At the DFT (r2SCAN) level, the 119Sn Mössbauer spectrum of Ca2RhCuSn4 in Amm2 shows a ⟨δ⟩ relative to CaSnO3 or SnO2 of 2.05 mm/s.

According to DFT (r2SCAN), the 119Sn nuclear gamma resonance (NGR) spectrum of CoTi3Sn2(PO4)6 in P1 has a ⟨δ⟩ relative to CaSnO3 or SnO2 of 3.72 mm/s.